Calculated properties

[PBE] NaSnO(AsO4) in C2/c, monoclinic: conventional cell volume (32 atoms) = 426.9 Å³
[HSE06] Y4AsS3 in I4/mmm: conventional cell volume = 348.6 Å³, number of formula units Z = 2
[r²SCAN] PbHfO3 (lead hafnium oxide) in P4mm, tetragonal: conventional cell volume = 70.69 Å³, number of atoms in the cell = 5
[r2SCAN+rVV10] Cs2TlSb3O6 in C2: conventional cell volume (48 atoms) = 1075 Å³